{"compound": "HfNb2Si2C5", "space_group": "Cm", "system": "Fe substituting for Nb (site 2 of 2), 1 in 6", "method": "SCAN+rVV10", "density of states within about 0.4 eV of the Fermi level [states/eV per atom]": 0.261, "spin polarisation near the Fermi level [%]": -13.96, "net spin moment of the cell [μB]": 4.141, "largest spin moment on one atom [μB]": 3.172}